Simulation summary

According to r2SCAN+rVV10 and r2SCAN, YAsS$_3$ [Ama2] has a strongest Raman line of 316 cm-1, a strongest Raman line percent of area of 35, a strongest Raman line efficiency of 15000 ×10⁻⁹ per cm per sr, a total Raman efficiency of 43000 ×10⁻⁹ per cm per sr and a mean electronic permittivity of 5.82. According to r2SCAN+rVV10 and r2SCAN, Ba$_2$P$_2$S$_6$ [P2$_1$/c] has a strongest Raman line of 385 cm-1, a strongest Raman line percent of area of 31, a strongest Raman line efficiency of 840 ×10⁻⁹ per cm per sr, a total Raman efficiency of 2700 ×10⁻⁹ per cm per sr and a mean electronic permittivity of 4.64. According to r2SCAN, RbB$_3$O$_5$ [P2$_1$2$_1$2$_1$] has a strongest Raman line of 213 cm-1, a strongest Raman line percent of area of 13, a strongest Raman line efficiency of 8.7 ×10⁻⁹ per cm per sr, a total Raman efficiency of 65 ×10⁻⁹ per cm per sr and a mean electronic permittivity of 2.34. According to r2SCAN+rVV10 and r2SCAN, BaCaMgP2 [Cmc21] has a strongest Raman line of 163 cm-1, a strongest Raman line percent of area of 14, a strongest Raman line efficiency of 330 ×10⁻⁹ per cm per sr, a total Raman efficiency of 2400 ×10⁻⁹ per cm per sr and a mean electronic permittivity of 7.49. According to r2SCAN, orthorhombic perovskite SrHfO$_3$ [Pnma] has a strongest Raman line of 420 cm-1, a strongest Raman line percent of area of 16, a strongest Raman line efficiency of 20 ×10⁻⁹ per cm per sr, a total Raman efficiency of 120 ×10⁻⁹ per cm per sr and a mean electronic permittivity of 4.08. According to r2SCAN, LaAg$_5$F$_8$ [I-4m2] has a strongest Raman line of 63 cm-1, a strongest Raman line percent of area of 27, a strongest Raman line efficiency of 120 ×10⁻⁹ per cm per sr, a total Raman efficiency of 460 ×10⁻⁹ per cm per sr and a mean electronic permittivity of 3.29. According to r2SCAN, MgTiRhAl [F-43m] has a strongest Raman line of 272 cm-1, a strongest Raman line percent of area of 89, a strongest Raman line efficiency of 14000 ×10⁻⁹ per cm per sr, a total Raman efficiency of 15000 ×10⁻⁹ per cm per sr and a mean electronic permittivity of 21.54. At the r2SCAN level, CaCu$_2$F$_8$ [I422] shows a strongest Raman line of 580 cm-1, a strongest Raman line percent of area of 48, a strongest Raman line efficiency of 450 ×10⁻⁹ per cm per sr, a total Raman efficiency of 930 ×10⁻⁹ per cm per sr and a mean electronic permittivity of 2.64. According to r2SCAN+rVV10 and r2SCAN, LiC$_5$H$_3$O$_2$N$_4$·2H$_2$O [P1] has a strongest Raman line of 124 cm-1, a strongest Raman line percent of area of 15, a strongest Raman line efficiency of 140 ×10⁻⁹ per cm per sr, a total Raman efficiency of 940 ×10⁻⁹ per cm per sr and a mean electronic permittivity of 2.75. At the r2SCAN level, MgTiIrGa [F-43m] shows a strongest Raman line of 214 cm-1, a strongest Raman line percent of area of 98, a strongest Raman line efficiency of 4100 ×10⁻⁹ per cm per sr, a total Raman efficiency of 4200 ×10⁻⁹ per cm per sr and a mean electronic permittivity of 19.38. At the r2SCAN+rVV10 and r2SCAN level, Cd2SeS [P-4m2] shows a strongest Raman line of 145 cm-1, a strongest Raman line percent of area of 32, a strongest Raman line efficiency of 80 ×10⁻⁹ per cm per sr, a total Raman efficiency of 250 ×10⁻⁹ per cm per sr and a mean electronic permittivity of 6.00. According to r2SCAN, RuPS [P2$_1$/c] has a strongest Raman line of 272 cm-1, a strongest Raman line percent of area of 28, a strongest Raman line efficiency of 11000 ×10⁻⁹ per cm per sr, a total Raman efficiency of 39000 ×10⁻⁹ per cm per sr and a mean electronic permittivity of 17.03. According to r2SCAN, Al$_2$CO [Pna2$_1$] has a strongest Raman line of 449 cm-1, a strongest Raman line percent of area of 34, a strongest Raman line efficiency of 250 ×10⁻⁹ per cm per sr, a total Raman efficiency of 740 ×10⁻⁹ per cm per sr and a mean electronic permittivity of 4.92. According to r2SCAN, Hf$_3$SnO$_8$ [P2] has a strongest Raman line of 426 cm-1, a strongest Raman line percent of area of 12, a strongest Raman line efficiency of 50 ×10⁻⁹ per cm per sr, a total Raman efficiency of 420 ×10⁻⁹ per cm per sr and a mean electronic permittivity of 4.32. According to r2SCAN, Al2SiO4F2 [Pnma] has a strongest Raman line of 925 cm-1, a strongest Raman line percent of area of 20, a strongest Raman line efficiency of 6.3 ×10⁻⁹ per cm per sr, a total Raman efficiency of 31 ×10⁻⁹ per cm per sr and a mean electronic permittivity of 2.58. At the r2SCAN+rVV10 and r2SCAN level, ZnInGaSe3S [P1] shows a strongest Raman line of 159 cm-1, a strongest Raman line percent of area of 33, a strongest Raman line efficiency of 1600 ×10⁻⁹ per cm per sr, a total Raman efficiency of 5000 ×10⁻⁹ per cm per sr and a mean electronic permittivity of 6.41. According to r2SCAN, CaBe$_2$N$_2$ [I4/mcm] has a strongest Raman line of 272 cm-1, a strongest Raman line percent of area of 34, a strongest Raman line efficiency of 30 ×10⁻⁹ per cm per sr, a total Raman efficiency of 89 ×10⁻⁹ per cm per sr and a mean electronic permittivity of 4.77. According to r2SCAN, Mg$_2$AlSbO$_6$ [R3] has a strongest Raman line of 741 cm-1, a strongest Raman line percent of area of 66, a strongest Raman line efficiency of 170 ×10⁻⁹ per cm per sr, a total Raman efficiency of 260 ×10⁻⁹ per cm per sr and a mean electronic permittivity of 3.38. At the r2SCAN level, PbGe$_4$O$_9$ [C2] shows a strongest Raman line of 552 cm-1, a strongest Raman line percent of area of 20, a strongest Raman line efficiency of 96 ×10⁻⁹ per cm per sr, a total Raman efficiency of 480 ×10⁻⁹ per cm per sr and a mean electronic permittivity of 3.69. At the r2SCAN level, alpha-Bi(SeO$_3$)Cl shows a strongest Raman line of 194 cm-1, a strongest Raman line percent of area of 19, a strongest Raman line efficiency of 350 ×10⁻⁹ per cm per sr, a total Raman efficiency of 1900 ×10⁻⁹ per cm per sr and a mean electronic permittivity of 4.08. According to r2SCAN+rVV10 and r2SCAN, AgGaTeSe [I2$_1$2$_1$2$_1$] has a strongest Raman line of 160 cm-1, a strongest Raman line percent of area of 59, a strongest Raman line efficiency of 9100 ×10⁻⁹ per cm per sr, a total Raman efficiency of 15000 ×10⁻⁹ per cm per sr and a mean electronic permittivity of 8.82. According to r2SCAN, AgCd2GaS4 [Pmn21] has a strongest Raman line of 234 cm-1, a strongest Raman line percent of area of 19, a strongest Raman line efficiency of 330 ×10⁻⁹ per cm per sr, a total Raman efficiency of 1800 ×10⁻⁹ per cm per sr and a mean electronic permittivity of 5.71. According to r2SCAN+rVV10 and r2SCAN, Sr2GeSe2S2 [Ama2] has a strongest Raman line of 247 cm-1, a strongest Raman line percent of area of 27, a strongest Raman line efficiency of 910 ×10⁻⁹ per cm per sr, a total Raman efficiency of 3400 ×10⁻⁹ per cm per sr and a mean electronic permittivity of 5.16.